SrRhIrAs2 [I-4m2] by r²SCAN → ⟨V_Bader⟩(Sr) 19.2 Å^3, ⟨V_Bader⟩(Rh) 17.7 Å^3, ⟨V_Bader⟩(Ir) 20.8 Å^3, ⟨V_Bader⟩(As) 21.4 Å^3
C13H13NOS [Pc] by r2SCAN+rVV10 → ⟨V_Bader⟩(C) 10.3 Å^3, ⟨V_Bader⟩(H) 5.7 Å^3, ⟨V_Bader⟩(O) 16.7 Å^3, ⟨V_Bader⟩(N) 15.4 Å^3, ⟨V_Bader⟩(S) 27.3 Å^3
Al2K2O9P2 [P-1] by r²SCAN → ⟨V_Bader⟩(K) 21.1 Å^3, ⟨V_Bader⟩(Al) 3.5 Å^3, ⟨V_Bader⟩(P) 2.8 Å^3, ⟨V_Bader⟩(O) 18.1 Å^3
Co2GeSi [P21] by r²SCAN → ⟨V_Bader⟩(Co) 10.9 Å^3, ⟨V_Bader⟩(Ge) 12.2 Å^3, ⟨V_Bader⟩(Si) 11.0 Å^3